Compound & Space group & System & Theory & Result \\
\hline
GaB4P4As & R3m & - & r2SCAN meta-GGA & lowest optical phonon frequency at Γ (imaginary shown as negative) 87.89 cm-1 \\
Heusler AlPd2Zr & Fm-3m & - & DFT (PBEsol) & lowest optical phonon frequency at Γ (imaginary shown as negative) 70.03 cm-1 \\
tetragonal AlTa & P4/mmm & - & DFT (PBEsol) & lowest optical phonon frequency at Γ (imaginary shown as negative) 217.6 cm-1 \\
TaNb2CN2 & P-6m2 & - & DFT (PBEsol) & lowest optical phonon frequency at Γ (imaginary shown as negative) 134.1 cm-1; phonon-limited in-plane resistivity ρab at 300 K 12.80 μΩ·cm; phonon contribution to the c-axis resistivity at 300 K 79.25 μΩ·cm; total EPC strength λ 0.282; electron mean free path (EMFP) at 300 K 8.116 nm \\
InAuAgSn & P3m1 & - & DFT (PBEsol) & lowest optical phonon frequency at Γ (imaginary shown as negative) 76.40 cm-1; phonon-limited in-plane resistivity ρab at 300 K 9.473 μΩ·cm; phonon contribution to the c-axis resistivity at 300 K 15.54 μΩ·cm; total EPC strength λ 0.452; electron mean free path (EMFP) at 300 K 10.96 nm \\
tetragonal NbP & I41md & -1% uniaxial strain along [110] & PET-OMAD-S (machine-learned potential) & lowest optical phonon frequency at Γ (imaginary shown as negative) 171.1 cm-1 \\
rhombohedral ClO3Rb & R3m & - & DFT (PBEsol) & lowest optical phonon frequency at Γ (imaginary shown as negative) 74.18 cm-1 \\
rhombohedral AlAsBN & R3m & - & PET-OMat-S (machine-learned potential) & lowest optical phonon frequency at Γ (imaginary shown as negative) 153.5 cm-1; orientation-averaged phonon thermal conductivity at 300 K 118.2 W/mK; phonon thermal conductivity perpendicular to the c-axis at 300 K 136.4 W/mK; lattice thermal conductivity κL along c at 300 K 81.87 W/mK; orientation-averaged phonon thermal conductivity at 300 K for isotopically pure material 119.3 W/mK \\